Computed values

Compound; Space group; System; Functional; Power factor S²σ at optimal electron doping at 600 K for a relaxation time of 10 fs [μW/(cm K²)]; Maximum n-type power factor along the best axis at 600 K (τ = 10 fs) [μW/(cm K²)]; Ratio of the maximum n-type power factor along the best axis to the worst-axis power factor at the same carrier concentration and 600 K; Thermoelectric power for 10²¹ holes/cm³ at 600 K assuming a constant relaxation time [uV/K]; Hole conductivity effective mass at p = 10²¹ cm⁻³ and 600 K [m0]; Hole complexity factor at 600 K and p = 10²¹ cm⁻³
cadmium selenide CdSe; P3221, No. 154; temperature: 600, bands: hse06, doping: 21; Boltzmann transport at a constant relaxation time (r2SCAN's bands fitted to HSE06's, with spin-orbit coupling); 3.4; 3.6; 1.1; 82; 0.88; 2.1